{"compound": "ZrTiNb3", "space_group": "Cmcm", "method": "DFT (r2SCAN)", "states at the Fermi level [per eV per atom]": 1.61}